formula & symmetry & functional & result \\
\hline
SmLu3S8 & No. 1 & DFT-PBEsol & conventional cell volume 225.9 Å³; number of atoms in the cell 12; volume per atom 18.82 Å³ \\
PdPt & No. 166 & DFT-HSE06 & conventional cell volume (hexagonal axes) 179.8 Å³; number of atoms in the cell 12 \\
Mg2SbN3 & No. 63 & r²SCAN+rVV10 & conventional cell volume 302.4 Å³; number of formula units Z 4; volume per atom 12.60 Å³ \\
TaWGeSi3 & No. 99 & r²SCAN+SOC & conventional cell volume (6 atoms) 86.01 Å³; volume per atom 14.34 Å³ \\
TlPb2InCl8 & P2/m & r²SCAN+rVV10 & conventional cell volume (12 atoms) 364.8 Å³ \\
ErAuCu4 & No. 216 & PET-OMat-S (machine-learned potential) & conventional cell volume 355.1 Å³; number of formula units Z 4 \\
Ni8Al2Sb & No. 12 & DFT-r2SCAN & conventional cell volume (22 atoms) 257.2 Å³ \\
Zr4IrSi4 & No. 12 & DFT-r2SCAN & conventional cell volume (18 atoms) 308.7 Å³ \\
hafnium germanate & No. 115 & DFT-PBEsol & conventional cell volume 62.29 Å³; number of atoms in the cell 6 \\
CrTi2Te4 & No. 12 & DFT-r2SCAN & conventional cell volume 354.5 Å³; number of atoms in the cell 14 \\
SrPd2InSi & No. 129 & optB88-vdW & conventional cell volume 212.1 Å³; number of atoms in the cell 10 \\
Ti6PdPt & No. 200 & DFT-HSE06 & conventional cell volume (8 atoms) 126.7 Å³; volume per atom 15.84 Å³ \\
Ta3Nb6W & P21/m & DFT-r2SCAN & conventional cell volume 355.6 Å³; number of atoms in the cell 20; volume per atom 17.78 Å³ \\
Sc6Co3InGa2 & Cmmm & DFT-PBEsol & conventional cell volume 409.7 Å³; number of formula units Z 2; volume per atom 17.07 Å³ \\
DyNiGe2 & No. 63 & DFT-r2SCAN & conventional cell volume 279.2 Å³; number of formula units Z 4; volume per atom 17.45 Å³ \\
Y3Ir2Ge3 & Cmcm & DFT-r2SCAN & conventional cell volume 643.8 Å³; number of formula units Z 4 \\
Y8BiSc7O24 & P-1 & r²SCAN0 & conventional cell volume (Z = 1) 498.8 Å³ \\
Nb6Co4Al3 & No. 12 & DFT-r2SCAN & conventional cell volume 383.5 Å³; number of atoms in the cell 26 \\
Cs2GeTe3O12 & No. 166 & DFT-HSE06 & conventional cell volume (hexagonal axes) 759.8 Å³; number of formula units Z 3 \\
CoNiAl & I4mm & DFT-PBEsol & conventional cell volume (Z = 2) 66.88 Å³ \\
SrLaAlSiO6 & No. 216 & DFT-HSE06 & conventional cell volume (Z = 4) 412.0 Å³ \\
Sr4SbTe2Cl & No. 139 & r²SCAN+D4 & conventional cell volume (Z = 2) 577.1 Å³ \\
Sr5PbTe6 & No. 162 & GAM & conventional cell volume (12 atoms) 482.7 Å³; volume per atom 40.23 Å³ \\
magnesite (MgCO3) & R-3c & r²SCAN+rVV10 & conventional cell volume (hexagonal axes) 275.4 Å³; number of formula units Z 6; volume per atom 9.180 Å³ \\